* NaNb₄O₆ [P4/mmm, tetragonal]: r²SCAN total magnetization per formula unit 0.00 Bohr magnetons
* Mg3RuO5 [Pmma]: r²SCAN (remark: the magnetic order is undecided) net magnetic moment 0.00 μB per formula unit
* Fe3Zn [Cmmm]: optB86b-vdW+SOC (remark: doubtful; other calculations of this phase find no net moment) magnetic moment 2.61 μB/formula unit
* La4Al5Si3H4 [Pmm2]: GGA-PBE total magnetic moment 0.00 μB per formula unit
* PtAu₂Fe₄ [Cmmm, orthorhombic]: GGA-PBEsol (remark: another spin order may be lower) net magnetic moment 11.32 μB per formula unit
* P4O10 [I-43m]: r2SCAN+D4 magnetic moment 0.00 μB per formula unit
* Na₂MnF₆ [Fm3̄m, cubic]: GGA-PBEsol (remark: another spin order may be lower) net magnetic moment 3.00 μB per formula unit
* La2RuAlO6 [I4/m]: LDA+U (remark: another spin order may be lower) magnetic moment per formula unit 1.01 μB
* scheelite-type lead(II) molybdate: r2SCAN+rVV10 total spin moment 0.00 μB per formula unit
* VCo₃Se₆ [R3̄, rhombohedral]: EV93 (remark: another spin order may be lower) net magnetic moment 2.02 μB/formula unit
* Ti2TaC2Bi [P63/mmc]: r²SCAN net magnetic moment 0.00 μB per formula unit
* EuLaZn₃In [P3m1, trigonal]: PBEsol+SOC (remark: another spin order may be lower) total spin moment 7.15 μB per formula unit
* CeNb₂O₆ [Pnma, orthorhombic]: r2SCAN+U (remark: the magnetic order is undecided) magnetic moment 1.46 μB/formula unit
* Cr₂SnTe₅ [P2₁/m, monoclinic]: HSE06+D3 (remark: the magnetic order is undecided) net magnetic moment 0.20 μB per formula unit
* D03 Mg₃Pr: GGA-PBE (remark: not the ground state) net magnetic moment 2.44 μB per formula unit
* barium manganate(V) [R3̄m, rhombohedral]: r2SCAN+U magnetic moment per formula unit 0.00 μB